Computed values

| crystal | symmetry | case | method | remark | result | experiment |
|---|---|---|---|---|---|---|
| Mg2Ir5B2As | P4/mbm, no. 127 | - | DFT (r2SCAN) | - | interband ε2 (3 eV) 15; interband ε2 (5 eV) 9.4 | - |
| ZnInGaO4 | R3m, no. 160 | - | DFT (r2SCAN) | - | isochoric specific heat at 298 K 0.432 J/(g K) | - |
| CuAlTeS | Cc, no. 9 | - | DFT (r2SCAN) | signs depend on the cell's orientation | Pockels coefficient (r53) 1.44 pm/V; Pockels coefficient (r42) -1.10 pm/V; Pockels coefficient (r51) 0.94 pm/V; Pockels coefficient (r31) 0.84 pm/V; Pockels coefficient (r23) -0.73 pm/V; Pockels coefficient (r62) 0.69 pm/V | - |
| S-MgCuAl2 | - | - | DFT (r2SCAN) | - | mean on site force constant (Mg) 61 N/m; mean on site force constant (Cu) 116 N/m; mean on site force constant (Al) 106 N/m | - |
| CaY5Al4 | P4/mmm | - | DFT (r2SCAN) | - | mean Bader charge (Ca) 1.08 e; mean Bader charge (Y) 0.98 e; mean Bader charge (Al) -1.50 e | - |
| ZnNiTe | R3m, no. 160 | - | hybrid DFT (HSE06) | - | calculated band gap 0.0 eV | - |
| Ba2GeSe4 | P21/m, no. 11 | electrons in the conduction band | r2SCAN + SOC | - | highest power factor over relaxation time (300 K) 5.6 ×10¹⁰ W/(m K² s); highest power factor over relaxation time (600 K) 13 ×10¹⁰ W/(m K² s); highest power factor over relaxation time (900 K) 18 ×10¹⁰ W/(m K² s) | - |
| BaZn2O3 | Immm, no. 71 | nitrogen on the oxygen site, 4j site at (0.5, 0, 0.21) | r2SCAN with HSE06 band edges | further charges may be stable | unpaired electrons (charge +3) 2; unpaired electrons (charge +1) 2; unpaired electrons (charge 0) 1; unpaired electrons (charge -1) 0.00 | - |
| B1 CsF | - | - | DFT (r2SCAN) | - | formation energy -2.9 eV/atom | formation enthalpy -130.3 kcal/mol (298 K) |
| TlHgSnBr5 | C2/c, no. 15 | - | r2SCAN+rVV10 | - | nearest neighbours (Hg–Br) 2.63 Å; nearest neighbours (Sn–Br) 2.87 Å; nearest neighbours (Tl–Br) 3.20 Å | - |
| non-crystalline silicon magnesium oxide (Mg/(Si+Mg) = 0.3) | - | - | a learned potential | - | density 2.395 g/cm³; number density 71.924 atoms/nm³; mean coordination of the cations 4.185 | - |
| CrMnFe2 | Immm | - | DFT (r2SCAN) | - | mean Bader charge (Cr) 0.28 e; mean Bader charge (Mn) 0.04 e; mean Bader charge (Fe) -0.16 e | - |
| zinc-blende GaP | F-43m, no. 216 | tellurium on the phosphorus site next to tellurium on the phosphorus site | hybrid DFT (HSE06) | the host may rearrange around Te_P–Te_P(0) | net spin moment (charge 0) 0 μB | - |
| amorphous Ni64B36 | - | - | DFT (r2SCAN) | a learned potential made the glass | harmonic heat capacity (100 K) 0.224 J/(g K); harmonic heat capacity (150 K) 0.331 J/(g K); harmonic heat capacity (200 K) 0.404 J/(g K); harmonic heat capacity (250 K) 0.454 J/(g K); harmonic heat capacity (300 K) 0.488 J/(g K); harmonic heat capacity (400 K) 0.530 J/(g K) | - |
| Pd2AgGa8 | C2/m, no. 12 | - | DFT (r2SCAN) | - | formation energy -0.2 eV/atom | - |
| Sc4CdCu2Zn | R-3m, no. 166 | +0.75% biaxial strain parallel to (0001) | DFT-PBEsol | - | density of states within about 0.2 eV of the Fermi level 0.885 states/eV per atom; energy relative to the unstrained cell 1.156 meV/atom; mean in-plane stress, positive in tension 1.333 GPa | - |
| BiSbF8 | P21/m | - | r2SCAN+rVV10 | - | energy above hull 0.0 meV/atom; cohesive energy 3.80 eV/atom; density 5.61 g/cm³; formation energy with spin-orbit coupling -2.494 eV/atom | - |
| Rb3ScV2O8 | P-3m1, no. 164 | - | DD-r2SCANH with spin-orbit coupling | - | excess of the least direct gap over the band gap by DD-r2SCANH 0.11 eV | - |
| LaRhAl11 | P-1, no. 2 | neutral aluminum vacancy (next to 12 Al, 1 La and 1 Rh), 26 atoms/cell | r2SCAN+rVV10 | - | density of states within about 0.4 eV of the Fermi level 0.385 states/eV per atom | - |
| C5H4Br13Cu5N | P-1, no. 2 | - | r2SCAN+rVV10 | - | magnetisation 0.020 T | - |
| Fe4Co4PtNi | Amm2 | -4.5% uniaxial strain along [001], other dimensions held | DFT (r2SCAN) | - | magnetic moment 1.9 μB/atom | - |
| Ca2Au3Al4Si2 | Cmmm, no. 65 | - | DFT (r2SCAN) | - | states at the Fermi level per eV per atom of its element (Ca 3d) 0.35; states at the Fermi level per eV per atom of its element (Au 5d) 0.069; states at the Fermi level per eV per atom of its element (Al 3p) 0.34; states at the Fermi level per eV per atom of its element (Si 3p) 0.31 | - |
| Ag2Ga2TeSe3 | C2, no. 5 | magnesium on the gallium site | r2SCAN+rVV10 with HSE06 band edges | - | transition level above valence band (0/-1) 0.04 eV; transition level below conduction band (0/-1) 1.33 eV | - |
| LuScS2Br2 | Pmm2 | - | r2SCAN+rVV10 | - | nearest neighbours (Sc–S) 2.59 Å; nearest neighbours (Lu–S) 2.62 Å; nearest neighbours (Sc–Br) 2.66 Å; nearest neighbours (Lu–Br) 2.73 Å | - |
| Sc2GeTe4 | C2/m | - | r2SCANh | - | magnetic moment 0.0 μB/atom | - |
| TiFe5 | Cmmm, no. 65 | - | DFT (r2SCAN) | - | volume 12 Å³/atom | - |
| LiRa2Fe2N3 | C2/c, no. 15 | - | r2SCAN + SOC | - | orbital moments (spins along [1 0 −0.36], Fe) 0.041 μB; orbital moments (spins along b, Fe) 0.042 μB | - |
| Fm-3m Cs2PbCl6(110) on Pm-3m BaSnO3(110) | - | - | r2SCAN+rVV10 with HSE06 band edges | - | valence offset (film less substrate) -1.06 eV; conduction offset (film less substrate) -1.22 eV | - |
| tetragonal La2Pd2O5(100)/hexagonal molybdenum diselenide (0001) stack | - | - | r2SCAN+rVV10 with HSE06 band edges | - | valence offset (film less substrate) -0.415 eV; conduction offset (film less substrate) 1.04 eV | - |
| MnCoAl | Cmcm, no. 63 | - | DFT (r2SCAN) | - | bulk modulus 139 GPa | - |
| full-Heusler TiCo2Ga | - | - | PBEsol+DMFT | - | largest lasting moment of a d shell in the paramagnet 0.365 μB; largest instantaneous moment of a d shell 1.577 μB | - |
| MgH4C4O6 | C2/c, no. 15 | (111) face, outermost layer half a plane of H, subsurface O, from the bulk band edges | DFT (r2SCAN) | - | surface ionization energy 7.5 eV | - |